r²SCAN run on MnB4 in P21/c finished: spin moment of Mn = 0.74 μB
revTPSS run on La4Cu6MnS10 in P-1 finished: spin moment of Mn = 4.19 μB
r2SCAN+D4 run on Heusler Ru2MnSi in Fm-3m finished: spin moment of Mn = 3.27 μB